First-principles data

1. CuSc2O6Te (space group Pc, No. 7): r2SCAN+rVV10 unit cell volume (Z = 8) 937.6 Å³